Calculated properties

monoclinic Ba2CaLaSe4 in P2/m / r²SCAN+rVV10 / average volume of barium atoms by Bader partitioning 28.0 Å³ / average volume of calcium atoms by Bader partitioning 14.6 Å³ / average volume of lanthanum atoms by Bader partitioning 23.3 Å³ / average volume of selenium atoms by Bader partitioning 38.5 Å³